Calculated properties

| Compound | Space group | Method | Remark | Net moment [μB/formula unit] |
|---|---|---|---|---|
| tetragonal Hf3Sc3Mn2Ru4 | I4/mmm | vdW-DF2 | another spin order may be lower | 2.71 |
| orthorhombic Y4NiTe3 | Cmmm | r2SCAN+rVV10 | - | 0.00 |